{"formula": "Mg4AgZn3", "sg": "R-3m", "xc": "r2SCAN", "unscreened intraband plasma energy [eV]": 8.11, "minimum Drude plasma frequency over polarization directions [eV]": 7.87, "ħω of the lowest plasmon [eV]": 11.18, "localised surface plasmon Q factor (−ε_1/ε_2) for 633 nm light": 2.7, "solar-weighted absorptance of an optically thick sample [%]": 15, "visible light transmittance of a 10 nm film [%]": 23}
{"formula": "orthorhombic Au4In3Ge", "sg": "Pmm2", "xc": "r2SCAN", "unscreened intraband plasma energy [eV]": 6.15, "minimum Drude plasma frequency over polarization directions [eV]": 5.06, "ħω of the lowest plasmon [eV]": 11.72, "localised surface plasmon Q factor (−ε_1/ε_2) for 633 nm light": 1.1, "solar-weighted absorptance of an optically thick sample [%]": 20, "visible light transmittance of a 10 nm film [%]": 17}
{"formula": "hexagonal EuCuP", "sg": "P63/mmc", "xc": "r2SCAN", "unscreened intraband plasma energy [eV]": 1.81, "minimum Drude plasma frequency over polarization directions [eV]": 1.20, "ħω of the lowest plasmon [eV]": 14.69, "solar-weighted absorptance of an optically thick sample [%]": 64, "visible light transmittance of a 10 nm film [%]": 34, "hyperbolic spectral bandwidth Δ(ħω) [eV]": 0.00}
{"formula": "orthorhombic Sr3Ga4", "sg": "Immm", "xc": "r2SCAN", "unscreened intraband plasma energy [eV]": 2.74, "minimum Drude plasma frequency over polarization directions [eV]": 2.02, "ħω of the lowest plasmon [eV]": 11.08, "localised surface plasmon Q factor (−ε_1/ε_2) for 633 nm light": 0.09, "solar-weighted absorptance of an optically thick sample [%]": 53, "visible light transmittance of a 10 nm film [%]": 35}
{"formula": "ScHfRuZn", "sg": "P4mm", "xc": "r2SCAN", "unscreened intraband plasma energy [eV]": 4.12, "minimum Drude plasma frequency over polarization directions [eV]": 3.81, "ħω of the lowest plasmon [eV]": 13.61, "solar-weighted absorptance of an optically thick sample [%]": 48, "visible light transmittance of a 10 nm film [%]": 21, "hyperbolic spectral bandwidth Δ(ħω) [eV]": 0.00}
{"formula": "CaLaCuAl", "sg": "F-43m", "xc": "r2SCAN", "unscreened intraband plasma energy [eV]": 4.10, "ħω of the lowest plasmon [eV]": 11.51, "solar-weighted absorptance of an optically thick sample [%]": 43, "visible light transmittance of a 10 nm film [%]": 22, "mean imaginary part of the interband dielectric function from 800 to 2500 nm": 25}
{"formula": "hexagonal ScV3B8", "sg": "P6/mmm", "xc": "r2SCAN", "unscreened intraband plasma energy [eV]": 4.35, "minimum Drude plasma frequency over polarization directions [eV]": 3.60, "ħω of the lowest plasmon [eV]": 23.38, "localised surface plasmon Q factor (−ε_1/ε_2) for 633 nm light": 0.01, "solar-weighted absorptance of an optically thick sample [%]": 40, "visible light transmittance of a 10 nm film [%]": 22}
{"formula": "orthorhombic Sr2Ni2Ir", "sg": "Immm", "xc": "r2SCAN", "unscreened intraband plasma energy [eV]": 3.58, "minimum Drude plasma frequency over polarization directions [eV]": 1.19, "ħω of the lowest plasmon [eV]": 6.99, "localised surface plasmon Q factor (−ε_1/ε_2) for 633 nm light": 0.01, "solar-weighted absorptance of an optically thick sample [%]": 48, "visible light transmittance of a 10 nm film [%]": 32}
{"formula": "orthorhombic ordered Mg2.5Zn0.5Au", "sg": "Pbam", "xc": "r2SCAN", "unscreened intraband plasma energy [eV]": 6.32, "minimum Drude plasma frequency over polarization directions [eV]": 6.13, "ħω of the lowest plasmon [eV]": 11.08, "localised surface plasmon Q factor (−ε_1/ε_2) for 633 nm light": 1.6, "solar-weighted absorptance of an optically thick sample [%]": 17, "visible light transmittance of a 10 nm film [%]": 23}
{"formula": "NdTe2", "sg": "P4/nmm", "xc": "r2SCAN+rVV10", "unscreened intraband plasma energy [eV]": 4.86, "minimum Drude plasma frequency over polarization directions [eV]": 0.50, "ħω of the lowest plasmon [eV]": 15.57, "solar-weighted absorptance of an optically thick sample [%]": 54, "visible light transmittance of a 10 nm film [%]": 60, "hyperbolic spectral bandwidth Δ(ħω) [eV]": 1.21}
{"formula": "tetragonal Sr2InBiN", "sg": "P4/mmm", "xc": "r2SCAN+rVV10", "unscreened intraband plasma energy [eV]": 3.18, "minimum Drude plasma frequency over polarization directions [eV]": 2.07, "ħω of the lowest plasmon [eV]": 1.14, "interband absorption edge [eV]": 1.07, "extent of the optically clear region above the plasmon energy [eV]": 0.00, "solar-weighted absorptance of an optically thick sample [%]": 51}
{"formula": "PdCuP", "sg": "F-43m", "xc": "r2SCAN", "unscreened intraband plasma energy [eV]": 7.59, "ħω of the lowest plasmon [eV]": 19.50, "localised surface plasmon Q factor (−ε_1/ε_2) for 633 nm light": 4.9, "solar-weighted absorptance of an optically thick sample [%]": 25, "visible light transmittance of a 10 nm film [%]": 75, "mean imaginary part of the interband dielectric function from 800 to 2500 nm": 8.0}
{"formula": "Mg2Ag5Zn2", "sg": "P-6m2", "xc": "r2SCAN", "unscreened intraband plasma energy [eV]": 7.92, "minimum Drude plasma frequency over polarization directions [eV]": 7.14, "ħω of the lowest plasmon [eV]": 7.75, "localised surface plasmon Q factor (−ε_1/ε_2) for 633 nm light": 1.6, "solar-weighted absorptance of an optically thick sample [%]": 20, "visible light transmittance of a 10 nm film [%]": 30}
{"formula": "monoclinic Hf2RhAs", "sg": "P21/m", "xc": "r2SCAN", "unscreened intraband plasma energy [eV]": 3.59, "minimum Drude plasma frequency over polarization directions [eV]": 3.14, "ħω of the lowest plasmon [eV]": 18.04, "solar-weighted absorptance of an optically thick sample [%]": 49, "visible light transmittance of a 10 nm film [%]": 29, "hyperbolic spectral bandwidth Δ(ħω) [eV]": 0.00}
{"formula": "rhombohedral La2Ag12Al5", "sg": "R-3m", "xc": "r2SCAN", "unscreened intraband plasma energy [eV]": 3.89, "minimum Drude plasma frequency over polarization directions [eV]": 3.56, "ħω of the lowest plasmon [eV]": 10.29, "localised surface plasmon Q factor (−ε_1/ε_2) for 633 nm light": 0.64, "solar-weighted absorptance of an optically thick sample [%]": 32, "visible light transmittance of a 10 nm film [%]": 32}
{"formula": "Co2NiInC", "sg": "P4/mmm", "xc": "r2SCAN", "unscreened intraband plasma energy [eV]": 2.83, "minimum Drude plasma frequency over polarization directions [eV]": 2.38, "ħω of the lowest plasmon [eV]": 15.67, "solar-weighted absorptance of an optically thick sample [%]": 52, "visible light transmittance of a 10 nm film [%]": 33, "hyperbolic spectral bandwidth Δ(ħω) [eV]": 0.00}